Calculated properties

formula & symmetry & system & method & remark & result \\
\hline
Hf2NiPdCu2Al2 & P-4m2 & - & DFT (r2SCAN) & - & B_0 160 GPa \\
GaAl3O6 & R-3 & Ga vacancy, in the growth that favours it most & r2SCAN with HSE06 band edges & further charges may be stable & formation energy (charge -2, Fermi level at VBM) 9.27 eV; formation energy (charge -3, Fermi level at VBM) 12.47 eV \\
CaTiTeO6 & P312 & F on O's site, in the growth that favours it most & r2SCAN with HSE06 band edges & - & defect formation energy E^f for a mid-gap Fermi level 0.32 eV \\
orthorhombic perovskite LaYO3 & - & native O interstitial (O_i) & r2SCAN with HSE06 band edges & further charges may be stable & (2−/0) CTL above the VBM 2.18 eV; (2−/0) CTL below the CBM 4.13 eV \\
NaCeON & R-3m & - & DFT (r2SCAN) & - & E_above_hull 90 meV atom⁻¹; E_coh per atom 5.07 eV/atom; ρ 5.60 g/cm3 \\
cubic Ta (111)/hexagonal MoTe2 (0001) junction & - & - & r2SCAN+rVV10 & - & smallest cross-interface atomic separation 2.74 Å; interfacial dipole energy -0.280 eV \\
inverse perovskite Ca3SnO & - & native Sn interstitial (Sn_i) & r2SCAN with HSE06 band edges & further charges may be stable & (2−/−) CTL above the VBM 0.26 eV; (2−/−) CTL below the CBM 0.11 eV \\
Rb2GdF5 & Pnma & - & DFT (r2SCAN) & - & μ_Gd 6.84 μB \\